With DFT-PBEsol, we obtain for B₃Ir₂ (space group #194) a min. optical phonon freq. at Γ (imag. as negative) of 76.20 cm-1 and an isobaric heat capacity at 300 K of 92.45 J/(mol K).

With DFT-PBEsol, we obtain for AsGaInP (space group #17) a min. optical phonon freq. at Γ (imag. as negative) of 57.51 cm-1, a directionally averaged linear coefficient of thermal expansion (CTE) at 300 K of 4.926 10⁻⁶/K, a Grüneisen parameter at 300 K of 0.629, an isobaric heat capacity at 300 K of 92.04 J/(mol K) and a S_298.15 of 132.12 J/(mol K).